First-principles data

[HSE06] V2Te2O9 (P2_1/c), Cl substituting for O (Cl_{O}), atomic position 4e: 0.19, 0.64, 0.95: donor level (0/1+) above Ev = 1.79 eV, donor level (0/1+) below Ec = 1.44 eV
[r2SCAN+rVV10 with HSE06 band edges] ordered Hg0.5Zn0.5Te (P-4m2), Co substituting for Zn (Co_{Zn}): acceptor level (1−/0) above Ev = 0.96 eV, acceptor level (1−/0) below Ec = 0.01 eV
[HSE06] zinc-blende GaAs (F-43m), As vacancy (remark: v_As can rearrange into a lower defect): transition level (1+/3+) above Ev = 0.07 eV, transition level (1+/3+) below Ec = 1.28 eV, transition level (1−/1+) above Ev = 0.78 eV, transition level (1−/1+) below Ec = 0.57 eV
[r2SCAN with HSE06 band edges] Dion–Jacobson layered perovskite CsBa2Ta3O10, W substituting for Ta (W_{Ta}), Wyck. 2h, x/a = 0.5, y/b = 0.5, z/c = 0.21 (remark: further charges may be stable): donor level (0/1+) above Ev = 2.93 eV
[r2SCAN+rVV10 with HSE06 band edges] SrBiS2F (P4/nmm), H in an interstitial position (H_{i}) (remark: By its imaginary polar vibration the perfect crystal would distort at 0 K, and these numbers are for the undistorted form): donor level (0/1+) above Ev = 1.22 eV, donor level (0/1+) below Ec = 0.00 eV
[r2SCAN] monoclinic hafnium oxide (P2_1/c), H–W defect pair (H_{i}–W_{Hf}) (remark: some electrons of W_Hf–H_i(-2) may be the host's own; some electrons of W_Hf–H_i(-3) may be the host's own): triple acceptor level (3−/2−) above Ev = 4.36 eV
[r2SCAN with HSE06 band edges] CuPdSbS3 (P2_12_12_1), Sb-on-Pd antisite (Sb_{Pd}) (remark: further charges may be stable): transition level (1−/1+) above Ev = 0.81 eV, transition level (1−/1+) below Ec = 0.53 eV
[r2SCAN with HSE06 band edges] chalcopyrite Ga0.5Al0.5P, P interstitial (P_{i}) (remark: further charges may be stable): acceptor level (1−/0) above Ev = 1.36 eV, acceptor level (1−/0) below Ec = 0.92 eV
[HSE06] HgBeS2 (I-42d), interstitial H (remark: further charges may be stable): transition level (1−/1+) above Ev = 2.32 eV, transition level (1−/1+) below Ec = 0.17 eV
[r2SCAN with HSE06 band edges] beta-tellurium trioxide, C substituting for O (C_{O}) (remark: further charges may be stable): donor level (0/1+) above Ev = 2.70 eV, donor level (0/1+) below Ec = 0.23 eV
[r2SCAN+rVV10 with HSE06 band edges] Sb2TeSe2 (R3m), Se on Sb's site, site 3a at 0 0 0: donor level (0/1+) above Ev = 0.10 eV, donor level (0/1+) below Ec = 0.54 eV, acceptor level (1−/0) above Ev = 0.27 eV, acceptor level (1−/0) below Ec = 0.38 eV
[HSE06] Ba4Hf3O10 (I4/mmm), Al substituting for Hf (Al_{Hf}), atomic position 4e: 0, 0, 0.14: transition level (1−/1+) above Ev = 0.95 eV, transition level (1−/1+) below Ec = 4.24 eV
[HSE06] hexagonal lanthanum oxide (P-3m1), La interstitial (La_{i}): transition level (3+/4+) above Ev = 0.53 eV, transition level (3+/4+) below Ec = 4.75 eV, triple donor level (2+/3+) above Ev = 4.04 eV, triple donor level (2+/3+) below Ec = 1.24 eV
[HSE06] WS2 (tungsten disulfide) (P-6m2), Cl substituting for S (Cl_{S}), 2h site at (1/3, 2/3, 0.08): donor level (0/1+) above Ev = 1.20 eV, donor level (0/1+) below Ec = 0.49 eV
[HSE06] Li2Mg2(SO4)3 (Pbcn), Zn substituting for Li (Zn_{Li}) (remark: further charges may be stable): transition level (1−/1+) above Ev = 5.28 eV, transition level (1−/1+) below Ec = 2.48 eV
[PBE0] rutile SnO2 (P42/mnm), N on O's site next to Sb on Sn's site (remark: N_O–Sb_Sn(+6) may not be converged; the host may rearrange around N_O–Sb_Sn(+6)): transition level (1+/6+) above Ev = 0.91 eV